First-principles data

## BiCaS2I in #12
an optimally tuned hybrid (PBE-based) results
short-range HFX fraction α_SR (tuned): 45.3 %
spread Ω of the Wannier function used in the optimal tuning: 2.94 Å²

## Li2GeWO6 in #146
an optimally tuned hybrid (PBE-based) results
short-range HFX fraction α_SR (tuned): 26.2 %
spread Ω of the Wannier function used in the optimal tuning: 1.03 Å²

## MgIn2Te4 in I-4
an optimally tuned hybrid (PBE-based) results
short-range HFX fraction α_SR (tuned): 32.6 %
spread Ω of the Wannier function used in the optimal tuning: 3.09 Å²

## Mg2Cu2Se3 in #166
an optimally tuned hybrid (PBE-based) results
short-range HFX fraction α_SR (tuned): 37.2 %
spread Ω of the Wannier function used in the optimal tuning: 2.25 Å²

## AgBaLiS2 in #119
an optimally tuned hybrid (PBE-based) results
short-range HFX fraction α_SR (tuned): 31.5 %
spread Ω of the Wannier function used in the optimal tuning: 2.26 Å²

## CsScS2O8 in #147
an optimally tuned hybrid (PBE-based) results
short-range HFX fraction α_SR (tuned): 40.0 %
spread Ω of the Wannier function used in the optimal tuning: 3.18 Å²

## Mg3Si2Te6 in #163
an optimally tuned hybrid (PBE-based) results
short-range HFX fraction α_SR (tuned): 37.4 %
spread Ω of the Wannier function used in the optimal tuning: 3.23 Å²

## rubidium bromate (RbBrO3) in #160
an optimally tuned hybrid (PBE-based) results
short-range HFX fraction α_SR (tuned): 29.2 %
spread Ω of the Wannier function used in the optimal tuning: 1.99 Å²